First-principles data

We ran MACE-MPA-0 (machine-learned potential) on Fe₂SeTe (space group P6̄m2) and found that its cell volume V is 69.64 Å³, its number of atoms in the cell is 4 and its volume per atom is 17.41 Å³.